r2SCAN+rVV10 run on Sr2ScO3Cl (P4/nmm) finished: ratio of the heavier carrier's mean mass to the lighter one's = 2.92